{"compound": "WMoO6", "space_group": "Pmm2", "method": "DFT (PBE)", "cell volume (8 atoms) [Å³]": 115.4}
{"compound": "TiMnO4", "space_group": "Pmn21, #31", "method": "DFT (r2SCAN)", "volume of the conventional unit cell [Å³]": 117.6, "number of atoms in the cell": 12}
{"compound": "NbTaNaKO6", "space_group": "Pmmm, #47", "method": "DFT (PBEsol)", "unit cell volume [Å³]": 124.9, "number of formula units Z": 1}
{"compound": "InNbO4", "space_group": "P2/c", "method": "DFT (r2SCAN)", "unit cell volume [Å³]": 145.1, "number of atoms in the cell": 12, "volume per atom [Å³]": 12.09}
{"compound": "orthorhombic platinum monosilicide", "space_group": "Pnma, #62", "method": "MACE-MPA-0 (machine-learned potential)", "unit-cell volume (Z = 4) [Å³]": 121.4, "volume per atom [Å³]": 15.18}
{"compound": "Hf2CN", "space_group": "R-3m, #166", "method": "OFR2", "volume of the conventional unit cell (hexagonal axes) [Å³]": 143.8, "number of atoms in the cell": 12, "volume per atom [Å³]": 11.98}
{"compound": "AlY3O6", "space_group": "Cmc21, #36", "method": "DFT (r2SCAN)", "unit cell volume (40 atoms) [Å³]": 521.6}
{"compound": "Be2BO4H", "space_group": "P21, #4", "method": "r2SCAN+rVV10", "unit cell volume [Å³]": 129.9, "number of formula units Z": 2}
{"compound": "Bi2AlTlHf", "space_group": "P-4m2, #115", "method": "DFT (PBEsol)", "unit-cell volume [Å³]": 154.4, "number of atoms in the cell": 5}
{"compound": "lithium strontium hexafluoroaluminate", "space_group": "P6322, #182", "method": "DFT (r2SCAN)", "cell volume [Å³]": 227.9, "number of atoms in the cell": 18}
{"compound": "K3CsS2", "space_group": "P-4m2, #115", "method": "DFT (PBEsol)", "unit cell volume [Å³]": 214.7, "number of formula units Z": 1}
{"compound": "CrBa3O6", "space_group": "Cmc21, #36", "method": "r2SCAN+U", "volume of the conventional unit cell [Å³]": 807.6, "number of atoms in the cell": 40}
{"compound": "Au3Ge", "space_group": "Pm-3m, #221", "method": "hybrid DFT (HSE06)", "unit cell volume [Å³]": 71.28, "number of atoms in the cell": 4}
{"compound": "chromic arsenate", "space_group": "I41md, #109", "method": "r2SCAN+rVV10", "cell volume V (24 atoms) [Å³]": 228.0}
{"compound": "Ta2HfN", "space_group": "P4/nmm, #129", "method": "DFT (r2SCAN)", "unit cell volume [Å³]": 120.7, "number of formula units Z": 2, "volume per atom [Å³]": 15.09}
{"compound": "alpha-cristobalite silicon(IV) oxide", "space_group": "P41212, #92", "method": "PBE+D3", "unit cell volume (Z = 4) [Å³]": 154.8, "volume per atom [Å³]": 12.90}
{"compound": "BiY2Sb", "space_group": "P4/mmm, #123", "method": "MACE-MPA-0 (machine-learned potential)", "volume of the conventional unit cell (Z = 1) [Å³]": 124.1}
{"compound": "In3Rh2", "space_group": "P-3m1, #164", "method": "r2SCAN+SOC", "cell volume V (5 atoms) [Å³]": 95.80}
{"compound": "Zn6K2O7", "space_group": "P42/mnm, #136", "method": "DFT (r2SCAN)", "conventional cell volume (Z = 2) [Å³]": 388.8}
{"compound": "Pu4As3P", "space_group": "Pm-3m", "method": "DFT (PBEsol)", "unit-cell volume [Å³]": 187.0, "number of formula units Z": 1}
{"compound": "CrWN2", "space_group": "Pmm2", "method": "SCAN+rVV10", "unit-cell volume [Å³]": 36.42, "number of atoms in the cell": 4}
{"compound": "Co3Fe", "space_group": "Pm-3m, #221", "method": "EAM (force field)", "unit-cell volume [Å³]": 45.05, "number of formula units Z": 1}
{"compound": "Co2Ta", "space_group": "Fd-3m, #227", "method": "DFT (PBEsol)", "conventional cell volume [Å³]": 292.5, "number of atoms in the cell": 24}
{"compound": "GaIn2S3", "space_group": "P-3m1, #164", "method": "DFT (PBEsol)", "unit cell volume [Å³]": 123.3, "number of formula units Z": 1}
{"compound": "TaCo2Ir", "space_group": "I4/mmm", "method": "DFT (r2SCAN)", "unit cell volume [Å³]": 106.5, "number of formula units Z": 2, "volume per atom [Å³]": 13.31}
{"compound": "V5Zr", "space_group": "P2/m, #10", "method": "PET-OMat-S (machine-learned potential)", "cell volume V (Z = 1) [Å³]": 90.16, "volume per atom [Å³]": 15.03}
{"compound": "CdAu2GeTe4", "space_group": "I-4, #82", "method": "SevenNet-l3i5 (machine-learned potential)", "unit-cell volume (Z = 2) [Å³]": 524.9}
{"compound": "beta-elemental tin", "space_group": "I41/amd, #141", "method": "vdW-DF3-opt2", "cell volume V [Å³]": 111.2, "number of atoms in the cell": 4}
{"compound": "InTi2N", "space_group": "R-3m, #166", "method": "r2SCAN+rVV10", "unit cell volume (hexagonal axes) [Å³]": 170.5, "number of atoms in the cell": 12, "volume per atom [Å³]": 14.20}
{"compound": "CaSbNO2", "space_group": "I4/mcm, #140", "method": "DFT-LDA", "unit cell volume (20 atoms) [Å³]": 241.9}
{"compound": "Al2MnSi", "space_group": "P42nm, #102", "method": "DFT (r2SCAN)", "cell volume V [Å³]": 236.3, "number of atoms in the cell": 16}
{"compound": "Li2CsSb", "space_group": "Pmmn, #59", "method": "SevenNet-0 (machine-learned potential)", "cell volume V (8 atoms) [Å³]": 247.5}